Calculated properties

[r2SCAN+rVV10] SrIn₂As₂ [P6₃/mmc]: mean Sr on-site force constant = 72 N/m, mean In on-site force constant = 109 N/m, mean As on-site force constant = 115 N/m
[DFT (r2SCAN)] Cu₂ZnSnSe₃S [P1], (11̄0) surface, top layer CuSe, then ZnSe, from the bulk band edges: valence band maximum below the vacuum level = 5.5 eV
[DFT-LDA] Zr4N3 [R3m], -0.8% biaxial strain in the (0001) plane: volume per atom = 13 Å³/atom
[DFT (r2SCAN)] V₂Co₂GaSb [I4̄2d], at a temperature of 300 K: third-order anharmonic force in classically sampled thermal configurations as a percent of the harmonic force = 13, percent of heat-carrying phonon scattering due to four-phonon processes = 3, coherences' conductivity κC as a percentage of total lattice thermal conductivity = 2
[DFT (r2SCAN)] laffittite (AgHgAsS₃): F_vib including zero-point energy at 50 K = 29 meV/atom, F_vib including zero-point energy at 100 K = 22 meV/atom, F_vib including zero-point energy at 298 K = -39 meV/atom, F_vib including zero-point energy at 600 K = -192 meV/atom, F_vib including zero-point energy at 1000 K = -454 meV/atom
[r2SCAN+rVV10] SnI₂ [C2/m]: B/G = 2.23, longitudinal acoustic velocity = 2.36 km s⁻¹, transverse sound velocity = 1.25 km s⁻¹, Debye-averaged speed of sound = 1.40 km s⁻¹, Debye temperature = 123 K, minimum lattice thermal conductivity = 0.24 W/m·K
[r2SCAN+rVV10] Pb₃O₂(OH)Cl [Pmc2₁]: exfoliation energy without layer relaxation = 51.1 meV/Å^2, center-to-center distance between adjacent layers in the bulk = 6.87 Å, minimum interatomic separation between neighbouring layers = 2.21 Å
[hybrid DFT (HSE06)] Hf₃TaAl₂C₂ [P3̄m1], P3̄m1-ordered, unlike-pair fraction 17% (remark: doubtful: it includes the strain energy of another functional's geometry): E_form = -0.8 eV per atom
[hybrid DFT (HSE06)] CrRh₂ [Cm]: DOS near EF (about ±0.2 eV) = 0.743 states/eV per atom
[r2SCAN+rVV10] Ba₂SnTe₂S₂ [P2₁/m], (101̄) surface, top layer Ba, then Te, from the bulk band edges: valence band maximum below the vacuum level = 4.3 eV
[DFT (r2SCAN)] Zr₈Mn [I4/mmm]: E_form = 0.1 eV per atom
[DFT (r2SCAN)] AgMgF₃ [Pnma]: electric field gradient Vzz at Ag = -2.81 ×10²¹ V/m², EFG asymmetry (Ag) = 0.13, electric field gradient Vzz at Mg = 0.081 ×10²¹ V/m², EFG asymmetry (Mg) = 0.65, size of the Mg NMR quadrupolar coupling CQ = 0.388 MHz, highest-frequency Mg NQR line = 0.109 MHz
[r2SCAN with spin–orbit coupling] YCoAl2 [Cmmm]: orbital moment μL of Co for spins parallel to the c axis = 0.059 μB, m_orb(Co) for M ∥ [1 0.01 0] = 0.055 μB
[HISS] Pt7Cu [Fm-3m], Sn substituting for Cu, 1 in 4 (remark: doubtful): DOS near EF (about ±0.4 eV) = 0.750 states/eV per atom
[DFT (r2SCAN)] La4CoInBi [Cmcm]: ε″ (interband, 3 eV) = 12, ε″ (interband, 5 eV) = 8.3
[OFR2] Ni₂TaAl₃ [Cmmm], using the Ti₂TaAl₃ cell parameters: DOS near EF (about ±0.2 eV) = 0.617 states/eV per atom